According to r2SCAN, electron self-trapping in La1 Mg2 N4 Nb1 in Pmn2<sub>1</sub> has a level below conduction band of 0.59 eV and a distortion energy of 0.59 eV.